DFT results

crystal; space group; theory; result
Y2CuAl3; P3m1; r2SCAN+D3(BJ)-ATM; "conventional cell volume 122.1 Å³; number of atoms in the cell 6; volume per atom 20.36 Å³"
Se1 Zr1; P4/nmm, tetragonal; PBEsol; "conventional cell volume 78.47 Å³; number of atoms in the cell 4; volume per atom 19.62 Å³"
SrPt2ZnCd; I-4m2; LDA; conventional cell volume (10 atoms) 200.8 Å³
Mo3 Ru1; Pm-3n, cubic; r²SCAN; conventional cell volume (Z = 2) 121.8 Å³